Computed values

Calculations on monoclinic Ba2InIrO6 [C2/m] with DFT-HSE06 yield a conduction-band effective mass along the lightest axis of 1.3 m_0, a conduction-band density-of-states effective mass of 2.3 m_0, a conduction band effective density of states Nc at 300 K of 8.9e+19 per cm³, a hole effective mass mh* of 8.8 m_0, a mh* in the lightest direction of 7.2 m_0 and an effective mass of holes mh along the highest-mass direction of 11 m_0.